DFT results

| Crystal | Theory | Remark | Result |
|---|---|---|---|
| film of tetragonal YB4 (100) on orthorhombic PbBi2S4 (100) | r2SCAN+rVV10 | this method failed a lab check: work of separation | separation work 2.23 J/m^2 |
| film of cubic Sr3SnO (110) on cubic Ir3Ge7 (110) | r2SCAN+rVV10 | - | separation work 1.70 J/m^2; minimum interfacial distance 2.84 Å; ΔΦ (Sr3SnO relative to Ir3Ge7) -2.86 eV |
| Fm-3m Au(100) on P-3m1 Hf2N2S(01-11) | r2SCAN+rVV10 | this method failed a lab check: work of separation | separation work 1.20 J/m^2 |
| film of CsCl-type SmRh (100) on cubic Si (100) | r2SCAN+rVV10 | this method failed a lab check: work of separation | separation work 3.93 J/m^2 |
| film of orthorhombic MoO3 (100) on tetragonal InGaP2 (100) [zincblende (110)] | r2SCAN+rVV10 | - | separation work 0.44 J/m^2; minimum interfacial distance 2.29 Å; interface dipole potential 1.17 eV |
| film of cubic CaF2 (110) on cubic SrN2O6 (110) | r2SCAN+rVV10 | - | separation work 0.513 J/m^2; minimum interfacial distance 2.28 Å; interface dipole potential -1.30 eV |
| film of α-Al (111) on orthorhombic Co2Si (100) | r2SCAN+rVV10 | - | separation work 4.34 J/m^2; minimum interfacial distance 2.25 Å; ΔΦ (Al relative to Co2Si) 0.0749 eV |
| KBr (110)–Fe (110) interface | r2SCAN+rVV10 | this method failed a lab check: a work of adhesion's change between two substrates | ideal work of separation (W_sep) 0.610 J/m^2; adhesion energy W_ad (capped at twice the metal's surface energy) 0.613 J/m^2; contact angle θ 142 degrees |